Computed values

rhombohedral Sb4Se3 in No. 166 by r²SCAN+rVV10 => elastic constant C11 91.3 GPa, elastic constant C12 27.5 GPa, elastic constant C13 25.8 GPa, elastic constant C33 31.8 GPa, elastic constant C44 25.4 GPa, elastic constant C14 14.4 GPa
CrFeB2 in Amm2 by DFT-r2SCAN => elastic constant C11 520 GPa, elastic constant C12 169 GPa, elastic constant C13 149 GPa, elastic constant C22 484 GPa, elastic constant C23 170 GPa, elastic constant C33 578 GPa
VCrMn2 in P4/mmm by DFT-r2SCAN => elastic constant C11 204 GPa, elastic constant C12 39.0 GPa, elastic constant C13 41.3 GPa, elastic constant C33 209 GPa, elastic constant C44 88.1 GPa, elastic constant C66 84.5 GPa
monoclinic NbSe3 in No. 11 by r²SCAN+rVV10 => elastic constant C44 22.1 GPa, elastic constant C55 7.9 GPa, elastic constant C66 36.7 GPa, elastic constant C15 -1.0 GPa, elastic constant C25 -0.2 GPa, elastic constant C35 1.1 GPa
triclinic PbWO3(SeO3) in No. 2 by DFT-r2SCAN => elastic constant C45 1.8 GPa, elastic constant C46 6.5 GPa, elastic constant C56 2.0 GPa
orthorhombic CrRh6In5 in No. 65 by DFT-r2SCAN => elastic constant C44 95.1 GPa, elastic constant C55 97.0 GPa, elastic constant C66 41.8 GPa
triclinic LiMoS2 in No. 2 by DFT-r2SCAN => elastic constant C11 118 GPa, elastic constant C12 42.1 GPa, elastic constant C13 40.7 GPa, elastic constant C22 216 GPa, elastic constant C23 52.5 GPa, elastic constant C33 209 GPa
hexagonal KHgAs in No. 194 by r²SCAN+rVV10 => elastic constant C11 93.1 GPa, elastic constant C12 40.1 GPa, elastic constant C13 11.7 GPa, elastic constant C33 30.0 GPa, elastic constant C44 14.7 GPa
rhombohedral CoFe5(PO4)6 in No. 146 by r²SCAN+U => elastic constant C15 1.1 GPa
SrCaSn in Pnma by DFT-r2SCAN => elastic constant C44 25.7 GPa, elastic constant C55 20.2 GPa, elastic constant C66 27.5 GPa
RhSbP in P21/c by DFT-r2SCAN => elastic constant C46 -25.8 GPa
tetragonal Mn2Ni9In in No. 123 by DFT-r2SCAN => elastic constant C11 250 GPa, elastic constant C12 144 GPa, elastic constant C13 150 GPa, elastic constant C33 243 GPa, elastic constant C44 126 GPa, elastic constant C66 128 GPa
monoclinic La6Sb2AsTe3 in No. 12 by r²SCAN+rVV10 => elastic constant C44 65.6 GPa, elastic constant C55 26.7 GPa, elastic constant C66 22.2 GPa, elastic constant C15 20.3 GPa, elastic constant C25 -10.5 GPa, elastic constant C35 -8.1 GPa
Ta5FeRu6 in Immm by DFT-r2SCAN => elastic constant C11 381 GPa, elastic constant C12 196 GPa, elastic constant C13 199 GPa, elastic constant C22 371 GPa, elastic constant C23 212 GPa, elastic constant C33 368 GPa
triclinic Mg2SnVO6 in No. 1 by r²SCAN+U => elastic constant C24 -1.1 GPa, elastic constant C25 6.3 GPa, elastic constant C26 0.1 GPa, elastic constant C34 1.6 GPa, elastic constant C35 -4.0 GPa, elastic constant C36 3.1 GPa
Bi2MnPd3O8 in P-1 by r²SCAN+U => elastic constant C45 15.3 GPa, elastic constant C46 8.7 GPa, elastic constant C56 0.3 GPa
orthorhombic Ga2GeO5 in No. 63 by DFT-r2SCAN => elastic constant C11 302 GPa, elastic constant C12 166 GPa, elastic constant C13 184 GPa, elastic constant C22 335 GPa, elastic constant C23 95.0 GPa, elastic constant C33 350 GPa
monoclinic LaY4Se5 in No. 12 by DFT-r2SCAN => elastic constant C11 108 GPa, elastic constant C12 79.7 GPa, elastic constant C13 55.1 GPa, elastic constant C22 126 GPa, elastic constant C23 36.5 GPa, elastic constant C33 151 GPa
orthorhombic K2Cu(CO3)2 in No. 43 by DFT-r2SCAN => elastic constant C44 9.7 GPa, elastic constant C55 7.4 GPa, elastic constant C66 27.9 GPa
fresnoite-type K2V3O8 by r²SCAN+U => elastic constant C11 122 GPa, elastic constant C12 60.3 GPa, elastic constant C13 21.4 GPa, elastic constant C33 31.0 GPa, elastic constant C44 9.2 GPa, elastic constant C66 42.0 GPa
tetragonal Ta5Nb3 in No. 123 by DFT-r2SCAN => elastic constant C11 267 GPa, elastic constant C12 156 GPa, elastic constant C13 155 GPa, elastic constant C33 267 GPa, elastic constant C44 50.0 GPa, elastic constant C66 50.7 GPa
triclinic Cd(C2H6OS)2(SCN)2 in No. 2 by r²SCAN+rVV10 => elastic constant C24 -0.8 GPa, elastic constant C25 -1.0 GPa, elastic constant C26 2.0 GPa, elastic constant C34 -5.1 GPa, elastic constant C35 -0.7 GPa, elastic constant C36 0.7 GPa
triclinic PdV3S6 in No. 2 by DFT-r2SCAN => elastic constant C45 -8.4 GPa, elastic constant C46 -8.6 GPa, elastic constant C56 -5.1 GPa
hexagonal YCuPb in No. 186 by DFT-r2SCAN => elastic constant C11 149 GPa, elastic constant C12 59.1 GPa, elastic constant C13 41.0 GPa, elastic constant C33 120 GPa, elastic constant C44 60.5 GPa